First-principles data

Co3Be2Si [P-3m1] / r2SCAN / root-mean-square Fermi velocity: 6.36 10⁵ m/s / plasma frequency along a: 5.38 eV / plasma frequency along b: 5.38 eV / plasma frequency along c: 5.15 eV
ordered Hf0.2Ti0.8In [P4/mmm] / r2SCAN / bulk modulus: 96 GPa
Ti2MnFe [P4/mmm] / r2SCAN (remark: doubtful) / calculated band gap: 0.00 eV
Dy3CuGeS7 [P63] / r2SCAN / rms displacement at 298 K (S, c): 0.094 Å / rms displacement at 298 K (S, perpendicular to c): 0.085 Å
Nb6WRh [I4/mmm] / r2SCAN / colour CIELAB (L*): 84 / colour CIELAB (a*): 1 / colour CIELAB (b*): 4 / colour CIELAB (C*): 4
Rh2ZrSn [I4/mmm] / r2SCAN / electrons per atom (filled shells, Sn 5p): 2.8 / band centre from the Fermi level (filled shells, Sn 5p): -4.13 eV
Y2Mo3Si4 [P21/c], neutral vacancy on the Y sublattice, in the yttrium-rich limit / r2SCAN / defect formation energy: 3.41 eV
KCrN2 [R32], double counting: following, bands: r2scan, kelvin: 600 / r²SCAN+DMFT at 600 K / magnetic ions' share of the states at the poorer edge of the gap by DMFT, taken as 0 if there is no gap or a wide band sets it: 0.00 %